{"formula": "FeO₆V₂", "sg": "C2/c", "xc": "a learned potential, harmonic, on a structure that the potential relaxed and DFT didn't", "lowest zone-center optical phonon frequency (MLIP, imaginary shown as negative) [cm^-1]": 62, "MLIP highest zone-center phonon frequency without the non-analytical correction [cm^-1]": 946, "MLIP-predicted frequency of the softest cell-doubling mode (negative for an unstable mode) [cm^-1]": 14, "highest phonon wavenumber calculated with a machine-learning force field [cm^-1]": 967}
{"formula": "NRuSc", "sg": "Pmma", "xc": "a learned potential, harmonic, on a structure that the potential relaxed and DFT didn't", "lowest zone-center optical phonon frequency (MLIP, imaginary shown as negative) [cm^-1]": 33, "MLIP highest zone-center phonon frequency without the non-analytical correction [cm^-1]": 662, "MLIP-predicted frequency of the softest cell-doubling mode (negative for an unstable mode) [cm^-1]": 15, "largest imaginary phonon frequency from a machine-learning potential (given as negative, 0 if none) [cm^-1]": 0, "highest phonon wavenumber calculated with a machine-learning force field [cm^-1]": 693, "MLIP-predicted mean phonon wavenumber [cm^-1]": 325}
{"formula": "In₃N₅W", "sg": "P2₁", "xc": "PET-MAD, harmonic, on a structure that the potential relaxed and DFT didn't", "lowest zone-center optical phonon frequency (MLIP, imaginary shown as negative) [cm^-1]": 23, "MLIP highest zone-center phonon frequency without the non-analytical correction [cm^-1]": 1113, "MLIP-predicted frequency of the softest cell-doubling mode (negative for an unstable mode) [cm^-1]": 10, "largest imaginary phonon frequency from a machine-learning potential (given as negative, 0 if none) [cm^-1]": 0, "highest phonon wavenumber calculated with a machine-learning force field [cm^-1]": 1132, "MLIP-predicted mean phonon wavenumber [cm^-1]": 355}